Calculated properties

Compound	Space group	Theory	Remark	Result
CsAgO	I4/mmm	BEEF-vdW	-	volume of the unit cell 705.8 Å³; number of atoms in the cell 24; volume per atom 29.41 Å³
CaLaRu4Ge4	P4/mmm	hybrid DFT (HSE06)	-	volume of the unit cell 183.4 Å³; number of atoms in the cell 10
Cu2C2N2SeS	P3m1	vdW-DF3-opt1	-	volume of the unit cell (16 atoms) 285.9 Å³; volume per atom 17.87 Å³
HfRhPt	Imm2	r²SCAN+SOC	-	volume of the unit cell (6 atoms) 98.91 Å³
Lu6TeO12	R-3	DFT (r2SCAN)	-	volume of the unit cell (hexagonal axes) 731.2 Å³; number of atoms in the cell 57
CaI2	R-3m	HSE06+D3(BJ)	-	volume of the unit cell (hexagonal axes, Z = 6) 687.5 Å³; volume per atom 38.19 Å³
Rb2ScTlCl6	Fm-3m	DFT (PBEsol)	-	volume of the unit cell (40 atoms) 1288 Å³
10H-PbI2	-	MACE-MPA-0+D3(BJ) (machine-learned potential)	-	volume of the unit cell (15 atoms) 637.8 Å³; volume per atom 42.52 Å³
C7H8OS2	Pca2_1	r²SCAN+rVV10	-	volume of the unit cell (Z = 4) 710.6 Å³
Hf4ZrN5	I4/mmm	vdW-DF	-	volume of the unit cell (20 atoms) 243.3 Å³; volume per atom 12.17 Å³
V16Se15S	Fmm2	DFT (r2SCAN)	-	volume of the unit cell 2340 Å³; number of formula units Z 4
TiPdPt6	C2/m	DFT (r2SCAN)	-	volume of the unit cell 243.0 Å³; number of formula units Z 2; volume per atom 15.19 Å³
Sc3Ir2In	P4/mmm	DFT (PBEsol)	-	volume of the unit cell 108.9 Å³; number of formula units Z 1; volume per atom 18.16 Å³
Rb2TlInSe4	I-42m	DFT (r2SCAN)	-	volume of the unit cell 501.6 Å³; number of formula units Z 2
MnFe3	P4/mmm	DFT (r2SCAN)	doubtful: the cell isn't fully relaxed	volume of the unit cell (4 atoms) 45.92 Å³
Ti2Ag3	I4/mmm	DFT (PBEsol)	-	volume of the unit cell (10 atoms) 166.2 Å³
Mg3PtAl3Ge2	P-62m	DFT (PBEsol)	-	volume of the unit cell (9 atoms) 157.2 Å³
Mn7Pd9	I4/mmm	DFT (PBEsol)	not the ground state	volume of the unit cell (Z = 2) 460.0 Å³; volume per atom 14.38 Å³
La2ScAlO6	P4/mmm	PET-OMAD-S (machine-learned potential)	-	volume of the unit cell (10 atoms) 121.6 Å³
SrZn3	R-3m	vdW-DF-cx	-	volume of the unit cell (hexagonal axes, 12 atoms) 258.5 Å³
hcp Cr	-	MACE-MPA-0 (machine-learned potential)	-	volume of the unit cell 24.37 Å³; number of atoms in the cell 2
BaSrMn2O6	P-6m2	DFT (PBE)	not the ground state	volume of the unit cell 134.6 Å³; number of atoms in the cell 10
Sc2AlSb3	P-6m2	optB88-vdW	-	volume of the unit cell 155.1 Å³; number of formula units Z 1
Cd4ZnTe5	Imm2	DFT (PBEsol)	-	volume of the unit cell 656.2 Å³; number of formula units Z 2
zinc-blende CdTe	F-43m	DFT (r2SCAN)	-	volume of the unit cell (Z = 4) 282.1 Å³
Zr5GaSn2	I4/mcm	SevenNet-l3i5 (machine-learned potential)	-	volume of the unit cell (Z = 4) 697.5 Å³
Pt7Cu5	C2/m	PET-OMat-S (machine-learned potential)	-	volume of the unit cell 341.3 Å³; number of atoms in the cell 24; volume per atom 14.22 Å³
Pb3S2Te	P-3m1	optB88-vdW	-	volume of the unit cell (12 atoms) 361.0 Å³; volume per atom 30.08 Å³
TiWRu2	P4/mmm	MS2	-	volume of the unit cell (Z = 1) 57.25 Å³
GaS	R3m	r²SCAN+D3(BJ)	-	volume of the unit cell (hexagonal axes) 256.9 Å³; number of atoms in the cell 12
Pt2Cu7	Cmcm	DFT (r2SCAN)	-	volume of the unit cell (36 atoms) 446.0 Å³; volume per atom 12.39 Å³
A15 Mo3Ge	Pm-3n	DFT (LDA)	-	volume of the unit cell 115.7 Å³; number of formula units Z 2